compound & symmetry & theory & result \\
\hline
KSb2O4H2Te2 & R-3, #148 & DFT-r2SCAN & cell volume (hexagonal axes, 198 atoms) 3796 Å³ \\
Sn2Ba3 & P4_32_12, #96 & MACE-MPA-0+D3(BJ) (machine-learned potential) & cell volume (20 atoms) 765.1 Å³; volume per atom 38.26 Å³ \\
stannite SnZnAg2S4 & - & PET-OMAD-S (machine-learned potential) & cell volume 356.0 Å³; number of atoms in the cell 16 \\
Al2GaInP4 & Cm, #8 & PET-OMat-S (machine-learned potential) & cell volume 354.3 Å³; number of formula units Z 2 \\
ordered Si0.5Ge0.5S & Cm, #8 & r²SCAN+D3(BJ) & cell volume 183.6 Å³; number of atoms in the cell 8 \\
BiPd8Fe2 & C2/m, #12 & DFT-r2SCAN & cell volume 339.9 Å³; number of atoms in the cell 22 \\
TiHfOS & R3m, #160 & r²SCAN+rVV10 & cell volume (hexagonal axes, Z = 3) 158.0 Å³ \\
monoclinic GeP & C2/m & revPBE+D3 & cell volume 453.4 Å³; number of atoms in the cell 24 \\
ScTb2Na3Te6 & C2/m, #12 & r²SCAN+rVV10 & cell volume (24 atoms) 726.5 Å³; volume per atom 30.27 Å³ \\
ordered Si0.5Ge0.5O2 & Cmmm, #65 & SevenNet-l3i5 (machine-learned potential) & cell volume (12 atoms) 105.4 Å³; volume per atom 8.785 Å³ \\
RhSrSi3 & I4mm, #107 & DFT-HSE06 & cell volume 178.9 Å³; number of atoms in the cell 10; volume per atom 17.89 Å³ \\
ordered Cs0.5Rb1.5S & P-4m2, #115 & r²SCAN+D3(BJ) & cell volume 238.9 Å³; number of atoms in the cell 6 \\
Mn5NiRh4 & P3m1, #156 & PET-OMat-S (machine-learned potential) & cell volume 120.9 Å³; number of formula units Z 1 \\
MgAu2F8 & C2/m & rVV10 & cell volume 309.9 Å³; number of formula units Z 2; volume per atom 14.08 Å³ \\
Au2VNb3 & C2/m, #12 & PET-OMAD-S (machine-learned potential) & cell volume (24 atoms) 395.6 Å³ \\
columbite IrO2 & - & r²SCAN+rVV10 & cell volume (12 atoms) 124.8 Å³ \\
C3F5AuClN & P21/m & r²SCAN+D3(BJ) & cell volume (Z = 2) 348.0 Å³; volume per atom 15.82 Å³ \\
HfNbSe2Te2 & P3m1 & PBE+D3(BJ) & cell volume 149.0 Å³; number of atoms in the cell 6 \\
Sc2AsBi & P4/mmm, #123 & MS1 & cell volume 96.07 Å³; number of formula units Z 1 \\
SrLi4Sb2 & R-3m, #166 & DFT-HSE06 & cell volume (hexagonal axes) 483.3 Å³; number of formula units Z 3 \\
NbMnSe4 & C2/m, #12 & r²SCAN+rVV10 & cell volume 266.9 Å³; number of formula units Z 2 \\
CaCs2I4 & I4/mmm, #139 & PET-MAD-S 1.6 (machine-learned potential) & cell volume 725.0 Å³; number of atoms in the cell 14; volume per atom 51.79 Å³ \\
stannite-type HgCu2GeTe4 & - & DFT-r2SCAN & cell volume 458.7 Å³; number of formula units Z 2 \\
V5P3N & P6_3/mcm, #193 & DFT-r2SCAN & cell volume (18 atoms) 205.7 Å³ \\